Computed values

[r²SCAN+U] CuMn2GaO6 in C2/c, no. 15: total magnetic moment = 0.00 μB/formula unit
[DFT (r2SCAN)] TiTaOs2 in Fm-3m, no. 225: total magnetic moment = 0.00 μB/formula unit
[r²SCAN+rVV10] InSnSBr in Pmn21, no. 31: total magnetic moment = 0.00 μB/formula unit
[r²SCAN+rVV10] CuHf2Te6 in Pm, no. 6: total magnetic moment = 0.00 μB/formula unit
[rev-vdW-DF2] Zr2WVS8 in Pmm2, no. 25 (remark: another spin order may be lower): total magnetic moment = 1.06 μB/formula unit
[DFT (PBEsol)] Ho2IrPt in P4/mmm, no. 123 (remark: 4f moments left out): total magnetic moment = 0.00 μB/formula unit
[DFT (r2SCAN)] Li5Cu3Re8O32 in P2, no. 3: total magnetic moment = 0.00 μB/formula unit
[r²SCAN+U] BaSrMnO4 in I4mm: total magnetic moment = 0.00 μB/formula unit
[DFT (PBE)] Ti2OsCu3Al2 in Pn-3m, no. 224: total magnetic moment = 0.00 μB/formula unit
[DFT (r2SCAN)] Na2CO3 in Pmmn, no. 59: total magnetic moment = 0.00 μB/formula unit
[PBE0] Ba2CaSi4B2O14 in I-42m: total magnetic moment = 0.00 μB/formula unit
[r²SCAN+rVV10] BaBe(OH)4 in I4cm: total magnetic moment = 0.00 μB/formula unit
[DFT (r2SCAN)] LaYGa2O6 in P31m, no. 157: total magnetic moment = 0.00 μB/formula unit
[r²SCAN+rVV10] Li4YZnP3 in R3m, no. 160: total magnetic moment = 0.00 μB/formula unit
[DFT (r2SCAN)] Y3GaAl3 in Imm2, no. 44: total magnetic moment = 0.9 μB/formula unit
[DFT (r2SCAN)] Gd2V2O2Se3 in R-3m, no. 166: total magnetic moment = 0.00 μB/formula unit